Simulation summary

compound, symmetry, case, method, remark, surface energy [J/m^2]
B₁₃Li₃N₁₃(201) slab, Pm, -, r2SCAN+rVV10, -, 0.34
Hf₃N₄Y(10-10) slab, P6₃/mmc, -, r2SCAN meta-GGA, -, 2.04
AlCeCo(100) slab, C2/m, Al termination above Ce, r2SCAN meta-GGA, -, 1.29
CaLaSb₄(110) slab, Cmmm, a half layer of LaSb₂ termination above CaSb₂, r2SCAN+rVV10, -, 0.61
CsCl-type CaPd(110) slab, Pm-3m, slab thickness = 7.4 Å, PET-OMat-S (machine-learned potential), -, 0.68
AlIr₂Mo(110) slab, P4/mmm, slab thickness = 6.0 Å, HSE06 hybrid DFT, doubtful: it includes the strain energy of another functional's geometry, 3.16
molybdenum(IV) telluride(001) slab, Cmce, "Te termination above Mo, pattern: 2 of 2 that end so", r2SCAN+rVV10, -, 0.17
IrTa(101) slab, I4₁/amd, slab thickness = 10.6 Å, DFT (PBEsol), -, 3.34
α-moly disilicide(101) slab, I4/mmm, -, r2SCAN+rVV10, -, 2.62
BCa₈Mn₁₅P₁₅Si(22-1) slab, P1, -, r2SCAN meta-GGA, -, 0.70
cuprorivaite (calcium copper tetrasilicate), -, "(102) surface plane, O termination above O and Cu", r2SCAN meta-GGA, -, 1.68
IrSm₄Tl(331) slab, F-43m, -, r2SCAN meta-GGA, -, 1.09
Cu₃Mg₂Rh(11-20) slab, R-3m, -, r2SCAN meta-GGA, -, 1.56
CMn₂Zn(11-20) slab, R3m, slab thickness = 8.4 Å, HSE06 hybrid DFT, doubtful: it includes the strain energy of another functional's geometry, 1.73
sodium metathioborate(0001) slab, R-3c, NaBS₂ termination above NaBS₂, r2SCAN meta-GGA, -, 0.18
CuMoNi(11-20) slab, P-6m2, slab thickness = 8.2 Å, HSE06 hybrid DFT, doubtful: it includes the strain energy of another functional's geometry, 2.63
CrNdOSSe(001) slab, C2/m, -, r2SCAN meta-GGA, -, 0.93
scandium sesquitelluride(001) slab, Fddd, slab thickness = 12.2 Å, DFT (PBEsol), -, 0.40
AgLa₃(221) slab, Pm-3m, -, r2SCAN+rVV10, -, 0.82
BiCaLaO₆Sr(100) slab, P2₁, -, r2SCAN meta-GGA, -, 1.13
dicobalt boride(211) slab, I4/mcm, -, r2SCAN meta-GGA, -, 2.61
chalcopyrite lithium indium ditelluride(101) slab, -, -, r2SCAN+rVV10, -, 0.45
ordered Mg₀.₅Zn₁.₅PtO₄(201) slab, Cmm2, -, r2SCAN meta-GGA, may be polar, 1.36
O₁₃Pb₄Sn₂Ta₂(110) slab, C222₁, -, r2SCAN meta-GGA, -, 1.06